First-principles data

| Formula | Symmetry | Method | Unscreened plasma frequency [eV] | rms Fermi velocity ⟨v_F²⟩^(1/2) [×10⁵ m/s] | λ × ρ0 [×10⁻¹⁶ Ω m²] | Lowest free-carrier plasma energy [eV] | Largest principal plasma frequency [eV] | Electrical resistivity times electron mean free path (ρ·λ) for transport along the best axis [×10⁻¹⁶ Ω m²] |
|---|---|---|---|---|---|---|---|---|
| orthorhombic Mg2AgAl | Amm2 | r2SCAN meta-GGA | 6.51 | 10.2 | 12.4 | 5.45 | 7.32 | 10.0 |